Calculated properties

orthorhombic K2MgBrClI2 (No. 71) was studied in PBE0-1/3, where its volume of the unit cell equals 476.9 Å³ and its number of formula units Z equals 2.